DFT results

r²SCAN+rVV10 predicts that a Cs4PbO4(100) slab (P2_1/c) (Cs termination above Cs and O, from the bulk band edges) has a surface electron affinity of 0.6 eV.